{"compound": "GeSn₁₀C", "space_group": "P3m1", "method": "HSE06 hybrid DFT", "theoretical band-gap energy [eV]": 0.00}
{"compound": "Cu2GeSSe2", "space_group": "Cmc21", "method": "LC-ωPBE", "theoretical band-gap energy [eV]": 6.01}